DFT results

Task: estimate the r2SCAN+rVV10 result for La$_{4}$OsRhCl$_{2}$ in P2/m, monoclinic.
Answer: density of states at the Fermi level 0.40 per eV per atom

Task: estimate the DFT-r2SCAN result for LaScAl$_{2}$O$_{6}$ in P4/mmm, tetragonal (external pressure of 3 GPa).
Answer: lattice parameter a 3.685 angstrom, lattice parameter c 7.359 angstrom, volumetric mass density 5.546 g cm⁻³, avg. NN distance r$_{NN}$ 1.975 angstrom, smallest first-neighbour distance of oxygen 1.777 angstrom and first-shell O bond distance (max.) 1.903 angstrom

Task: estimate the DFT-PBEsol result for a slab cut parallel to the (010) plane of IrRh$_{2}$In$_{3}$ (t$_{film}$ ≈ 13 Å, surface ∥ parent {110}_cubic, outermost In → Tl).
Answer: D(E) averaged from about 0.2 eV below to about 0.2 eV above E$_{F}$ 0.524 states/eV per atom

Q: What does DFT-r2SCAN give for Cd2UO5 in C2/c?
A: The elastic modulus c$_{11}$ is 171 GPa, the elastic modulus c$_{12}$ is 97.1 GPa, the elastic modulus c$_{13}$ is 91.3 GPa, the elastic modulus c$_{22}$ is 145 GPa, the elastic modulus c$_{23}$ is 99.9 GPa and the elastic modulus c$_{33}$ is 131 GPa.

Q: What does DFT-r2SCAN give for SrGeS$_{2}$ in Pmc2$_{1}$, orthorhombic?
A: The volume per atom is 23.5 A^3/atom.

Task: estimate the DFT-HSE06 result for CdRhNiHg in F-43m.
Answer: wavenumber of the lowest-lying optical phonon at the Brillouin zone centre (negative if imaginary) 136.1 cm⁻¹

Task: estimate the DFT-r2SCAN result for TiRh$_{2}$Zn in P4/mmm, tetragonal (remark: metallic, and in good metals electrons carry most of the heat).
Answer: electronic heat conductivity λ$_{e}$ at 300 K by the Wiedemann–Franz–Lorenz law 40 W m⁻¹ K⁻¹, ratio of bulk modulus to shear modulus 2.46, longitudinal speed of sound 5.77 km/s, transverse wave speed c$_{T}$ 2.97 km/s, Debye-averaged speed of sound 3.32 km/s, Debye temperature 411 K and lower limit of lattice thermal conductivity 1.1 W m⁻¹ K⁻¹

Task: estimate the DFT-r2SCAN result for Sr$_{8}$RhAu$_{2}$ in C2/m, monoclinic.
Answer: maximum ρλ over the transport axes 46.3 ×10⁻¹⁶ Ω m²

Q: What does DFT-r2SCAN give for BaZnBe$_{2}$(BO$_{3}$)$_{2}$F$_{2}$ in P-3, trigonal?
A: The shear modulus is 65.8 GPa, the elastic modulus (E) is 164 GPa, the Poisson ratio (ν) is 0.25, the volumetric mass density is 4.44 g cm⁻³, the B is 90.0 GPa and the A^U is 2.1.

Q: What does HSE06+D3 give for BaCu$_{2}$O$_{4}$ in Fmmm, orthorhombic?
A: The calculated energy gap is 2.71 eV.

Q: What does r2SCAN+rVV10 give for Cd$_{2}$GeAs$_{4}$ (001) with a LaMg$_{2}$ (111) overlayer (remark: this method failed a lab check: work of separation)?
A: The ideal work of separation (W$_{sep}$) is 1.74 J m⁻².

Q: What does HSE06 + spin-orbit coupling give for hole transport in MgNb$_{2}$O$_{4}$ in Pbcm, orthorhombic?
A: The S at carrier concentration 1e+18 cm⁻³ and T = 900 K is 594 μV K⁻¹, the S at carrier concentration 1e+19 cm⁻³ and T = 900 K is 396 μV K⁻¹, the S at carrier concentration 1e+20 cm⁻³ and T = 900 K is 208 μV K⁻¹ and the S at carrier concentration 1e+21 cm⁻³ and T = 900 K is 81 μV K⁻¹.